Calculated properties

## SnZrS$_{4}$ (space group P2/m, No. 10)
optB88-vdW results
volume of the conventional unit cell: 139.4 Å³
number of formula units Z: 1

## CoSc$_{2}$YLa (space group P4/mmm, No. 123)
r²SCAN results
volume of the conventional unit cell (5 atoms): 132.7 Å³
volume per atom: 26.54 Å³

## WFeN$_{2}$ (space group P6$_{3}$/mmc, No. 194)
GGA-PBE results
volume of the conventional unit cell: 78.72 Å³
number of atoms in the cell: 8
volume per atom: 9.840 Å³

## Sc6BN7 (space group C2/m)
r²SCAN+rVV10 results
volume of the conventional unit cell: 298.5 Å³
number of formula units Z: 2
volume per atom: 10.66 Å³